## YNi3As2 (space group P-3m1)
r2SCAN meta-GGA results
real dielectric function ε1(633 nm): 1.5
absorptive part ε2 of the complex permittivity for 633 nm light: 13

## BaNb₄O₆ (space group P4/mmm)
r2SCAN meta-GGA results
real dielectric function ε1(633 nm): 7.1
absorptive part ε2 of the complex permittivity for 633 nm light: 14

## HfTa₃Ni₂ (space group Fmm2)
r2SCAN meta-GGA results
real dielectric function ε1(633 nm): -5.1
absorptive part ε2 of the complex permittivity for 633 nm light: 26

## Cu₂ZnMnS₄ (space group I4̄2m)
r2SCAN meta-GGA results
real dielectric function ε1(633 nm): 2.2
absorptive part ε2 of the complex permittivity for 633 nm light: 0.58

## La₂Co₃Sn (space group R3̄m)
r2SCAN meta-GGA results
real dielectric function ε1(633 nm): 5.1
absorptive part ε2 of the complex permittivity for 633 nm light: 20

## NbPdB (space group Cmcm)
r2SCAN meta-GGA results
real dielectric function ε1(633 nm): 7.1
absorptive part ε2 of the complex permittivity for 633 nm light: 27

## La₄GaSe₃ (space group Pm3̄m)
r2SCAN+rVV10 results
real dielectric function ε1(633 nm): -0.21
absorptive part ε2 of the complex permittivity for 633 nm light: 7.9

## Mg₂In₅ (space group I4/mmm)
r2SCAN meta-GGA results
real dielectric function ε1(633 nm): -21
absorptive part ε2 of the complex permittivity for 633 nm light: 42

## LaZr₂Pd₉ (space group P4/mmm)
r2SCAN meta-GGA results
real dielectric function ε1(633 nm): 28
absorptive part ε2 of the complex permittivity for 633 nm light: 33

## Ti₂NiIr₂AuAl₂ (space group P4̄m2)
r2SCAN meta-GGA results
real dielectric function ε1(633 nm): 5.6
absorptive part ε2 of the complex permittivity for 633 nm light: 25

## Hf₂AgAu (space group Pmma)
r2SCAN meta-GGA results
real dielectric function ε1(633 nm): 7.4
absorptive part ε2 of the complex permittivity for 633 nm light: 20

## Sr₂Au₄Zn₅ (space group Fmmm)
r2SCAN meta-GGA results
real dielectric function ε1(633 nm): -9.4
absorptive part ε2 of the complex permittivity for 633 nm light: 13

## NbCrB (space group Pnma)
r2SCAN meta-GGA results
real dielectric function ε1(633 nm): 6.9
absorptive part ε2 of the complex permittivity for 633 nm light: 26

## Mg₆IrPt₂ (space group P3̄m1)
r2SCAN meta-GGA results
real dielectric function ε1(633 nm): -8.6
absorptive part ε2 of the complex permittivity for 633 nm light: 18

## LaPdAg (space group Pnma)
r2SCAN meta-GGA results
real dielectric function ε1(633 nm): -0.28
absorptive part ε2 of the complex permittivity for 633 nm light: 13

## Hf10Si7 (space group P-31m)
r2SCAN meta-GGA results
real dielectric function ε1(633 nm): 3.0
absorptive part ε2 of the complex permittivity for 633 nm light: 17

## CaAgAu₄ (space group F4̄3m)
r2SCAN meta-GGA results
real dielectric function ε1(633 nm): -7.7
absorptive part ε2 of the complex permittivity for 633 nm light: 11

## LaRh₂Al₃ (space group P6/mmm)
r2SCAN meta-GGA results
real dielectric function ε1(633 nm): -1.8
absorptive part ε2 of the complex permittivity for 633 nm light: 10

## ZrCo₂Zn (space group Fm3̄m)
r2SCAN meta-GGA results
real dielectric function ε1(633 nm): 2.3
absorptive part ε2 of the complex permittivity for 633 nm light: 22

## Sc₆ZrSn (space group P4/mmm)
r2SCAN meta-GGA results
real dielectric function ε1(633 nm): -3.8
absorptive part ε2 of the complex permittivity for 633 nm light: 18

## La₃Pd₂Sn₃ (space group Cmcm)
r2SCAN meta-GGA results
real dielectric function ε1(633 nm): 3.9
absorptive part ε2 of the complex permittivity for 633 nm light: 18

## Zr₂Pd₄GaAl (space group P3̄m1)
r2SCAN meta-GGA results
real dielectric function ε1(633 nm): 11
absorptive part ε2 of the complex permittivity for 633 nm light: 9.7

## Pt2TeS6 (space group P-31m)
r2SCAN+rVV10 results
real dielectric function ε1(633 nm): 23
absorptive part ε2 of the complex permittivity for 633 nm light: 7.4

## W₈Mo (space group I4/mmm)
r2SCAN meta-GGA results
real dielectric function ε1(633 nm): 6.2
absorptive part ε2 of the complex permittivity for 633 nm light: 26

## Ag₅Ge₂O₆ (space group P3̄1m)
r2SCAN meta-GGA results
real dielectric function ε1(633 nm): 3.4
absorptive part ε2 of the complex permittivity for 633 nm light: 4.3

## HfAu₃ (space group I4/mmm)
r2SCAN meta-GGA results
real dielectric function ε1(633 nm): -3.3
absorptive part ε2 of the complex permittivity for 633 nm light: 14

## BaSn₂Te₄ (space group I422)
r2SCAN+rVV10 results
real dielectric function ε1(633 nm): 7.4
absorptive part ε2 of the complex permittivity for 633 nm light: 12

## SrZnIn₂ (space group Cmcm)
r2SCAN meta-GGA results
real dielectric function ε1(633 nm): -1.2
absorptive part ε2 of the complex permittivity for 633 nm light: 31

## BaLaCuSi3 (space group Fmmm)
r2SCAN meta-GGA results
real dielectric function ε1(633 nm): 10
absorptive part ε2 of the complex permittivity for 633 nm light: 15

## AgZnAl (space group P3m1)
r2SCAN meta-GGA results
real dielectric function ε1(633 nm): -28
absorptive part ε2 of the complex permittivity for 633 nm light: 27

## Sc₂GaSi (space group P2₁/m)
r2SCAN meta-GGA results
real dielectric function ε1(633 nm): 7.1
absorptive part ε2 of the complex permittivity for 633 nm light: 13

## TiRhIr2 (space group P4/mmm)
r2SCAN meta-GGA results
real dielectric function ε1(633 nm): 17
absorptive part ε2 of the complex permittivity for 633 nm light: 42